Simulation summary

crystal; symmetry; functional; total magnetic moment per atom [μB per atom]
triclinic SrZnCo(PO4)2; P-1; r2SCAN+U; 0.00
orthorhombic BaIn2; Imma; DFT (r2SCAN); 0.00